Computed values

Cu<sub>2</sub>NiO<sub>3</sub> (No. 59) / DFT (r2SCAN) / average copper spin moment with its induced spin polarisation included 0.73 μ_B / average nickel spin moment with its induced spin polarisation included 1.88 μ_B